orthorhombic CsSn2I5 (No. 65) by r2SCAN+rVV10 → min. optical phonon freq. (Γ point) -39 1/cm, frequency of the highest optical mode at the Γ point (LO–TO splitting included) 143 1/cm
2H-CdI2 (No. 164) by r2SCAN+rVV10 → min. optical phonon freq. (Γ point) 58 1/cm, frequency of the highest optical mode at the Γ point (LO–TO splitting included) 150 1/cm, average polar-mode frequency ⟨ω⟩ 87 1/cm
monoclinic IrICl2 (No. 12) by r2SCAN+rVV10 → min. optical phonon freq. (Γ point) 68 1/cm, frequency of the highest optical mode at the Γ point (LO–TO splitting included) 317 1/cm
tetragonal SiO2 (No. 122) by r2SCAN+rVV10 → min. optical phonon freq. (Γ point) 158 1/cm, frequency of the highest optical mode at the Γ point (LO–TO splitting included) 1229 1/cm
Pb2Th5O12 (I4/mmm) by r2SCAN+rVV10 → min. optical phonon freq. (Γ point) 33 1/cm, frequency of the highest optical mode at the Γ point (LO–TO splitting included) 594 1/cm, smallest principal static dielectric constant 15.18
rhombohedral YIr2Al (No. 166) by DFT-PBEsol → min. optical phonon freq. (Γ point) 60 1/cm, ω_max(Γ) without LO-TO splitting 433 1/cm
orthorhombic Ba3Br5F (No. 38) by r2SCAN+rVV10 → min. optical phonon freq. (Γ point) 40 1/cm, frequency of the highest optical mode at the Γ point (LO–TO splitting included) 225 1/cm, average polar-mode frequency ⟨ω⟩ 60 1/cm
cubic ReTe2 (No. 216) by r2SCAN+rVV10 → min. optical phonon freq. (Γ point) 64 1/cm, frequency of the highest optical mode at the Γ point (LO–TO splitting included) 266 1/cm
triclinic RbLiBe2F6 (No. 1) by r2SCAN+rVV10 → min. optical phonon freq. (Γ point) 84 1/cm, frequency of the highest optical mode at the Γ point (LO–TO splitting included) 1012 1/cm
orthorhombic Na2SrSnSe4 (No. 42) by r2SCAN+rVV10 → min. optical phonon freq. (Γ point) 53 1/cm, frequency of the highest optical mode at the Γ point (LO–TO splitting included) 256 1/cm
arsenopyrite-type RuSbTe by r2SCAN+rVV10 → min. optical phonon freq. (Γ point) 83 1/cm, frequency of the highest optical mode at the Γ point (LO–TO splitting included) 280 1/cm, average polar-mode frequency ⟨ω⟩ 186 1/cm
cubic Tl3NbTe4 (No. 217) by r2SCAN+rVV10 → min. optical phonon freq. (Γ point) 24 1/cm, frequency of the highest optical mode at the Γ point (LO–TO splitting included) 265 1/cm